Calculated properties

Q: What does r2SCAN meta-GGA give for Sc2Fe2B2C [C2/m]?
A: The calculated E_gap is 0.0 eV.

Task: estimate the vdW-DF3-opt1 result for Ta2V2CN [P-3m1].
Answer: volume per atom 12 Å³ per atom

Task: estimate the DFT (PBEsol) result for α-TeVO4 [P21/c].
Answer: calculated E_gap 0.2 eV

Q: What does r2SCAN meta-GGA give for PrFe4B4 [P42/n]?
A: The volume per atom is 11 Å³ per atom.

Task: estimate the r²SCAN + SOC result for 1T-PtS2 [#164] (remark: The undoped crystal's own electrons and holes change the coefficient by 10 μV/K or more up to 10¹⁸ per cm³ at 600 K and up to 10¹⁹ at 900 K, and the second set's often at heavier doping and lower temperature too. Those values, of which some even have their sign reversed, hang on the gap, and on giving electrons and holes the same relaxation time. r2SCAN usually makes a gap too narrow. HSE06 gives these bands a gap of 1.30 eV).
Answer: intrinsic Seebeck coefficient at 600 K -259 μV/K and intrinsic Seebeck coefficient at 900 K -175 μV/K

Task: estimate the r2SCAN meta-GGA result for orthorhombic magnesium gallium antimonide MgGaSb [#62].
Answer: frequency of the highest phonon mode 230 cm⁻¹, phonon band centre 118 cm⁻¹, Debye temperature from the first moment of the phonon density of states 226 K, largest frequency gap in the phonon band structure 33 cm⁻¹, zero-point vibrational energy 21.9 meV/atom and c_v at 298 K 0.335 kJ/(kg K)

Q: What does r²SCAN with HSE06 band edges give for a S(i) center in monoclinic rubidium indium sulfide RbIn5S8 [#12] (remark: further charges may be stable)?
A: The zero-phonon line (ZPL) for hole capture at q = +1 is 1.31 eV and the relaxation energy E_rel (hole capture, initial charge +1) is 1.19 eV.

Task: estimate the r²SCAN+U result for monoclinic PbNiSi2O6 [#15].
Answer: Si 3p orbital occupancy per atom 0.9, silicon 3p band centre (filled states only, valence band top at zero) -5.31 eV, O 2p orbital occupancy per atom 5.1 and oxygen 2p band centre (filled states only, valence band top at zero) -3.43 eV

Q: What does r2SCAN meta-GGA give for BaPtIn2 [Cmcm]?
A: The heat of formation is -0.8 eV/atom.

Task: estimate the r²SCAN+U result for tetragonal FeSb2O6 [#136].
Answer: dν/dP of the highest-wavenumber mode 6.3 cm-1/GPa, mode Grüneisen parameter of the highest-frequency phonon 1.59, minimum Grüneisen coefficient of vibrational modes with wavenumbers of at least 50 cm-1 -5.7 and modulus of volume elasticity 194 GPa

Task: estimate the r2SCAN meta-GGA result for tetragonal Cd12Ge17B8O58 [#81].
Answer: heat of formation -1.9 eV/atom

Q: What does r²SCAN+rVV10 give for monoclinic Y3TeBr7 [#8]?
A: The volume per atom is 35 Å³ per atom.

Task: estimate the r2SCAN meta-GGA result for monoclinic barium palladium telluride BaPd3Te2 [#12].
Answer: unscreened plasma energy of the conduction electrons 2.83 eV, smallest eigenvalue of the unscreened plasma frequency tensor 1.93 eV, lowest plasmon excitation energy 11.69 eV, solar absorptance of an opaque sample 59 %, luminous transmittance of a 10 nm thick film 45 % and width of the hyperbolic frequency range 0.00 eV

Q: What does DFT (PBEsol) give for a (101)-oriented surface of tetragonal intermetallic Y5CuGa4 [#123] (10.2 Å thick layer)?
A: The density of states N(E) averaged over approximately E_F ± 0.2 eV is 0.805 states/eV per atom.

Q: What does r2SCAN meta-GGA give for Sn6SSeTe4 [Cm] (on the lattice of Zn6SSeTe4)?
A: The calculated E_gap is 0.0 eV.

Task: estimate the r²SCAN+rVV10 result for BaSr2As [R3m].
Answer: logarithmic derivative of the magnetic moment with respect to volume -0.08 and bulk modulus (K) 14.6 GPa